{"formula": "HgP2", "sg": "P63/mmc, #194", "case": "holes", "xc": "HSE06 + spin-orbit coupling", "highest power factor over relaxation time (with a coefficient of at least 100 microvolt per K, 300 K) [×10¹⁰ W/(m K² s)]": 3.4}
{"formula": "MoP2O8", "sg": "P21212, #18", "case": "holes", "xc": "HSE06 + spin-orbit coupling", "remark": "The holes are so heavy that they may hop rather than move in bands, which the calculation assumes", "highest power factor over relaxation time (300 K) [×10¹⁰ W/(m K² s)]": 1.6, "highest power factor over relaxation time (600 K) [×10¹⁰ W/(m K² s)]": 0.93, "highest power factor over relaxation time (900 K) [×10¹⁰ W/(m K² s)]": 0.74}
{"formula": "CaMg3O4", "sg": "Pmmm, #47", "case": "holes", "xc": "r2SCAN + spin-orbit coupling", "highest power factor over relaxation time (300 K) [×10¹⁰ W/(m K² s)]": 13, "highest power factor over relaxation time (600 K) [×10¹⁰ W/(m K² s)]": 40, "highest power factor over relaxation time (900 K) [×10¹⁰ W/(m K² s)]": 62}
{"formula": "InAsSe3", "sg": "Cmc21, #36", "case": "holes", "xc": "r2SCAN + spin-orbit coupling", "remark": "The undoped crystal's own electrons and holes change the coefficient by 10 μV/K or more up to 10¹⁸ per cm³ at 900 K, and the second set's often at heavier doping and lower temperature too. Those values hang on the gap, and on giving electrons and holes the same relaxation time. r2SCAN usually makes a gap too narrow. HSE06 gives these bands a gap of 1.12 eV", "highest power factor over relaxation time (300 K) [×10¹⁰ W/(m K² s)]": 19, "highest power factor over relaxation time (600 K) [×10¹⁰ W/(m K² s)]": 40, "highest power factor over relaxation time (900 K) [×10¹⁰ W/(m K² s)]": 53}
{"formula": "RbZnBP2O8", "sg": "P-1, #2", "case": "electrons", "xc": "HSE06 + spin-orbit coupling", "highest power factor over relaxation time (300 K) [×10¹⁰ W/(m K² s)]": 3.1, "highest power factor over relaxation time (600 K) [×10¹⁰ W/(m K² s)]": 8.5, "highest power factor over relaxation time (900 K) [×10¹⁰ W/(m K² s)]": 15}
{"formula": "Mg4Te3Se", "sg": "R3m", "case": "electrons", "xc": "r2SCAN + spin-orbit coupling", "highest power factor over relaxation time (with a coefficient of at least 100 microvolt per K, 300 K) [×10¹⁰ W/(m K² s)]": 1.9, "highest power factor over relaxation time (with a coefficient of at least 100 microvolt per K, 600 K) [×10¹⁰ W/(m K² s)]": 5.2, "highest power factor over relaxation time (with a coefficient of at least 100 microvolt per K, 900 K) [×10¹⁰ W/(m K² s)]": 22}
{"formula": "YCu2ScO4", "sg": "P-3m1, #164", "case": "holes", "xc": "r2SCAN + spin-orbit coupling", "highest power factor over relaxation time (300 K) [×10¹⁰ W/(m K² s)]": 44, "highest power factor over relaxation time (600 K) [×10¹⁰ W/(m K² s)]": 61, "highest power factor over relaxation time (900 K) [×10¹⁰ W/(m K² s)]": 68}
{"formula": "InB5O8(OH)2", "sg": "C2", "case": "holes", "xc": "r2SCAN + spin-orbit coupling", "remark": "The holes are so heavy that they may hop rather than move in bands, which the calculation assumes", "highest power factor over relaxation time (300 K) [×10¹⁰ W/(m K² s)]": 12, "highest power factor over relaxation time (600 K) [×10¹⁰ W/(m K² s)]": 14, "highest power factor over relaxation time (900 K) [×10¹⁰ W/(m K² s)]": 15}
{"formula": "TlBiS2", "sg": "R-3m", "case": "holes", "xc": "r2SCAN + spin-orbit coupling", "remark": "The undoped crystal's own electrons and holes change the coefficient by 10 μV/K or more up to 10¹⁸ per cm³ at 300 K, up to 10¹⁹ at 600 K and up to 10¹⁹ at 900 K, and the second set's often at heavier doping and lower temperature too. Those values, of which some even have their sign reversed, hang on the gap, and on giving electrons and holes the same relaxation time. r2SCAN usually makes a gap too narrow. HSE06 gives these bands a gap of 0.27 eV", "highest power factor over relaxation time (300 K) [×10¹⁰ W/(m K² s)]": 12, "highest power factor over relaxation time (600 K) [×10¹⁰ W/(m K² s)]": 46, "highest power factor over relaxation time (900 K) [×10¹⁰ W/(m K² s)]": 85}
{"formula": "ZrGeSe3S", "sg": "Cmc21", "case": "electrons", "xc": "r2SCAN + spin-orbit coupling", "remark": "The undoped crystal's own electrons and holes change the coefficient by 10 μV/K or more up to 10¹⁸ per cm³ at 900 K, and the second set's often at heavier doping and lower temperature too. Those values hang on the gap, and on giving electrons and holes the same relaxation time. r2SCAN usually makes a gap too narrow. HSE06 gives these bands a gap of 1.24 eV", "highest power factor over relaxation time (300 K) [×10¹⁰ W/(m K² s)]": 12, "highest power factor over relaxation time (600 K) [×10¹⁰ W/(m K² s)]": 25, "highest power factor over relaxation time (900 K) [×10¹⁰ W/(m K² s)]": 33}
{"formula": "Ca2P2O7", "sg": "P21/c", "case": "electrons", "xc": "r2SCAN + spin-orbit coupling", "highest power factor over relaxation time (300 K) [×10¹⁰ W/(m K² s)]": 3.0, "highest power factor over relaxation time (600 K) [×10¹⁰ W/(m K² s)]": 8.3, "highest power factor over relaxation time (900 K) [×10¹⁰ W/(m K² s)]": 14}
{"formula": "IrAsP", "sg": "P21/c, #14", "case": "electrons", "xc": "r2SCAN + spin-orbit coupling", "remark": "The undoped crystal's own electrons and holes change the coefficient by 10 μV/K or more up to 10¹⁸ per cm³ at 900 K, and the second set's often at heavier doping and lower temperature too. Those values hang on the gap, and on giving electrons and holes the same relaxation time. r2SCAN usually makes a gap too narrow. HSE06 gives these bands a gap of 1.30 eV", "highest power factor over relaxation time (300 K) [×10¹⁰ W/(m K² s)]": 4.4, "highest power factor over relaxation time (600 K) [×10¹⁰ W/(m K² s)]": 20, "highest power factor over relaxation time (900 K) [×10¹⁰ W/(m K² s)]": 37}
{"formula": "stannite-type Cu2ZnSiTe4", "case": "electrons", "xc": "r2SCAN + spin-orbit coupling", "remark": "The undoped crystal's own electrons and holes change the coefficient by 10 μV/K or more up to 10¹⁸ per cm³ at 600 K and up to 10¹⁹ at 900 K, and the second set's often at heavier doping and lower temperature too. Those values hang on the gap, and on giving electrons and holes the same relaxation time. r2SCAN usually makes a gap too narrow. HSE06 gives these bands a gap of 0.84 eV", "highest power factor over relaxation time (with a coefficient of at least 100 microvolt per K, 600 K) [×10¹⁰ W/(m K² s)]": 13, "highest power factor over relaxation time (with a coefficient of at least 100 microvolt per K, 900 K) [×10¹⁰ W/(m K² s)]": 27}
{"formula": "RuAsTe", "sg": "P21/c, #14", "case": "electrons", "xc": "HSE06 + spin-orbit coupling", "highest power factor over relaxation time (300 K) [×10¹⁰ W/(m K² s)]": 20, "highest power factor over relaxation time (600 K) [×10¹⁰ W/(m K² s)]": 45, "highest power factor over relaxation time (900 K) [×10¹⁰ W/(m K² s)]": 61}
{"formula": "Sr2Sb2O2S3", "sg": "C2/m, #12", "case": "holes", "xc": "r2SCAN + spin-orbit coupling", "highest power factor over relaxation time (300 K) [×10¹⁰ W/(m K² s)]": 8.7, "highest power factor over relaxation time (600 K) [×10¹⁰ W/(m K² s)]": 28, "highest power factor over relaxation time (900 K) [×10¹⁰ W/(m K² s)]": 48}
{"formula": "forsterite (magnesium orthosilicate)", "sg": "Pnma, #62", "case": "holes", "xc": "HSE06 + spin-orbit coupling", "highest power factor over relaxation time (300 K) [×10¹⁰ W/(m K² s)]": 6.9, "highest power factor over relaxation time (600 K) [×10¹⁰ W/(m K² s)]": 14, "highest power factor over relaxation time (900 K) [×10¹⁰ W/(m K² s)]": 17}